Simulation summary

| formula | space group | functional | result |
|---|---|---|---|
| SrPd2Al5 | Immm, #71 | DFT (r2SCAN) | strontium electric field gradient (V_zz) 6.45 ×10²¹ V/m²; Sr-site field-gradient asymmetry parameter 0.13; size of the Sr NMR quadrupolar coupling C_Q 47.5 MHz; highest Sr NQR frequency 7.91 MHz; palladium electric field gradient (V_zz) -0.79 ×10²¹ V/m²; Pd-site field-gradient asymmetry parameter 0.51 |
| Na3LuI6 | C2, #5 | r2SCAN+rVV10 | lutetium electric field gradient (V_zz) -2.28 ×10²¹ V/m²; Lu-site field-gradient asymmetry parameter 0.69; size of the Lu NMR quadrupolar coupling C_Q 192 MHz; highest Lu NQR frequency 39.2 MHz |
| SrPdZn2Al | Imm2, #44 | DFT (r2SCAN) | strontium electric field gradient (V_zz) 3.32 ×10²¹ V/m²; Sr-site field-gradient asymmetry parameter 0.46; size of the Sr NMR quadrupolar coupling C_Q 24.5 MHz; highest Sr NQR frequency 4.01 MHz; palladium electric field gradient (V_zz) -2.92 ×10²¹ V/m²; Pd-site field-gradient asymmetry parameter 0.35 |
| AgBiO2 | P6_3/mmc, #194 | DFT (r2SCAN) | silver electric field gradient (V_zz) -23.4 ×10²¹ V/m²; Ag-site field-gradient asymmetry parameter 0.00; bismuth electric field gradient (V_zz) 19.3 ×10²¹ V/m²; Bi-site field-gradient asymmetry parameter 0.00; size of the Bi NMR quadrupolar coupling C_Q 196 MHz; highest Bi NQR frequency 32.7 MHz |
| Ag6MnGeS8 | F-43m | DFT (r2SCAN) | silver electric field gradient (V_zz) 5.46 ×10²¹ V/m²; Ag-site field-gradient asymmetry parameter 0.27; manganese electric field gradient (V_zz) 0.00 ×10²¹ V/m²; germanium electric field gradient (V_zz) 0.00 ×10²¹ V/m² |
| SrCaLaSbO6 | P-1, #2 | DFT (r2SCAN) | strontium electric field gradient (V_zz) -4.50 ×10²¹ V/m²; Sr-site field-gradient asymmetry parameter 0.37; size of the Sr NMR quadrupolar coupling C_Q 33.2 MHz; highest Sr NQR frequency 5.47 MHz; calcium electric field gradient (V_zz) -3.55 ×10²¹ V/m²; Ca-site field-gradient asymmetry parameter 0.48 |
| Ag12Te6Se | R-3, #148 | DFT (r2SCAN) | tellurium electric field gradient (V_zz) 13.0 ×10²¹ V/m²; Te-site field-gradient asymmetry parameter 0.60; selenium electric field gradient (V_zz) -17.0 ×10²¹ V/m²; Se-site field-gradient asymmetry parameter 0.00 |
| Zr3IrN | Cmcm, #63 | DFT (r2SCAN) | nitrogen electric field gradient (V_zz) -0.59 ×10²¹ V/m²; N-site field-gradient asymmetry parameter 0.04; size of the N NMR quadrupolar coupling C_Q 0.293 MHz; highest N NQR frequency 0.223 MHz |
| Cs2RbTlBr6 | P2_1/c, #14 | r2SCAN+rVV10 | cesium electric field gradient (V_zz) -3.20 ×10²¹ V/m²; Cs-site field-gradient asymmetry parameter 0.47; size of the Cs NMR quadrupolar coupling C_Q 0.265 MHz; highest Cs NQR frequency 0.056 MHz; rubidium electric field gradient (V_zz) -1.39 ×10²¹ V/m²; Rb-site field-gradient asymmetry parameter 0.84 |
| YCoZn | C2/m | DFT (r2SCAN) | zinc electric field gradient (V_zz) -3.04 ×10²¹ V/m²; Zn-site field-gradient asymmetry parameter 0.08; size of the Zn NMR quadrupolar coupling C_Q 8.97 MHz; highest Zn NQR frequency 2.69 MHz |
| GdPb3 | Pm-3m, #221 | DFT (r2SCAN) | lead electric field gradient (V_zz) 37.3 ×10²¹ V/m²; Pb-site field-gradient asymmetry parameter 0.00 |
| Cs2K3NaI6 | C2/m, #12 | r2SCAN+rVV10 | cesium electric field gradient (V_zz) 0.68 ×10²¹ V/m²; Cs-site field-gradient asymmetry parameter 0.71; size of the Cs NMR quadrupolar coupling C_Q 0.057 MHz; highest Cs NQR frequency 0.012 MHz; sodium electric field gradient (V_zz) -0.24 ×10²¹ V/m²; Na-site field-gradient asymmetry parameter 0.45 |
| Y3AsTe2 | Immm, #71 | r2SCAN+rVV10 | arsenic electric field gradient (V_zz) 5.91 ×10²¹ V/m²; As-site field-gradient asymmetry parameter 0.13; size of the As NMR quadrupolar coupling C_Q 44.4 MHz; highest As NQR frequency 22.3 MHz; tellurium electric field gradient (V_zz) -4.69 ×10²¹ V/m²; Te-site field-gradient asymmetry parameter 0.95 |
| Pd3Cu2Ga | Cmmm, #65 | DFT (r2SCAN) | gallium electric field gradient (V_zz) -2.25 ×10²¹ V/m²; Ga-site field-gradient asymmetry parameter 0.58; size of the Ga NMR quadrupolar coupling C_Q 9.30 MHz; highest Ga NQR frequency 4.90 MHz |
| Ag5Sc2Cl12 | C2/m | r2SCAN+rVV10 | scandium electric field gradient (V_zz) -2.31 ×10²¹ V/m²; Sc-site field-gradient asymmetry parameter 0.30; size of the Sc NMR quadrupolar coupling C_Q 12.3 MHz; highest Sc NQR frequency 2.61 MHz |
| Ni2IrAu | P4/mmm | DFT (r2SCAN) | nickel electric field gradient (V_zz) -0.81 ×10²¹ V/m²; Ni-site field-gradient asymmetry parameter 0.00; size of the Ni NMR quadrupolar coupling C_Q 3.18 MHz; highest Ni NQR frequency 1.59 MHz |
| Li2SrPbBr6 | R3 | r2SCAN+rVV10 | strontium electric field gradient (V_zz) 2.32 ×10²¹ V/m²; Sr-site field-gradient asymmetry parameter 0.00; size of the Sr NMR quadrupolar coupling C_Q 17.1 MHz; highest Sr NQR frequency 2.86 MHz; lead electric field gradient (V_zz) 3.70 ×10²¹ V/m²; Pb-site field-gradient asymmetry parameter 0.00 |
| Tl3HoSb2Se6 | C2/m, #12 | r2SCAN+rVV10 | antimony electric field gradient (V_zz) -1.75 ×10²¹ V/m²; Sb-site field-gradient asymmetry parameter 0.07; size of the Sb NMR quadrupolar coupling C_Q 23.0 MHz; highest Sb NQR frequency 6.91 MHz |
| Nb2Ga3 | Fdd2, #43 | DFT (r2SCAN) | niobium electric field gradient (V_zz) 2.49 ×10²¹ V/m²; Nb-site field-gradient asymmetry parameter 0.64; size of the Nb NMR quadrupolar coupling C_Q 19.3 MHz; highest Nb NQR frequency 3.10 MHz |
| CsPaOBr4 | C2/m | r2SCAN+rVV10 | cesium electric field gradient (V_zz) 6.00 ×10²¹ V/m²; Cs-site field-gradient asymmetry parameter 0.66; size of the Cs NMR quadrupolar coupling C_Q 0.497 MHz; highest Cs NQR frequency 0.102 MHz; protactinium electric field gradient (V_zz) -40.5 ×10²¹ V/m²; Pa-site field-gradient asymmetry parameter 0.36 |
| Sr2ZrTe4 | Pbam, #55 | r2SCAN+rVV10 | strontium electric field gradient (V_zz) 3.66 ×10²¹ V/m²; Sr-site field-gradient asymmetry parameter 0.87; size of the Sr NMR quadrupolar coupling C_Q 27.0 MHz; highest Sr NQR frequency 4.21 MHz; zirconium electric field gradient (V_zz) -6.54 ×10²¹ V/m²; Zr-site field-gradient asymmetry parameter 0.02 |
| Sc4TeS2 | Cmcm, #63 | DFT (r2SCAN) | tellurium electric field gradient (V_zz) -12.8 ×10²¹ V/m²; Te-site field-gradient asymmetry parameter 0.95; sulfur electric field gradient (V_zz) -1.62 ×10²¹ V/m²; S-site field-gradient asymmetry parameter 0.33; size of the S NMR quadrupolar coupling C_Q 2.71 MHz; highest S NQR frequency 1.38 MHz |
| BaRh5As3 | Cmcm, #63 | DFT (r2SCAN) | barium electric field gradient (V_zz) 6.21 ×10²¹ V/m²; Ba-site field-gradient asymmetry parameter 0.40; size of the Ba NMR quadrupolar coupling C_Q 35.4 MHz; highest Ba NQR frequency 18.2 MHz |
| Ca(OH)Cl | P6_3mc, #186 | DFT (r2SCAN) | calcium electric field gradient (V_zz) 3.92 ×10²¹ V/m²; Ca-site field-gradient asymmetry parameter 0.00; size of the Ca NMR quadrupolar coupling C_Q 3.87 MHz; highest Ca NQR frequency 0.828 MHz; oxygen electric field gradient (V_zz) 11.9 ×10²¹ V/m²; O-site field-gradient asymmetry parameter 0.00 |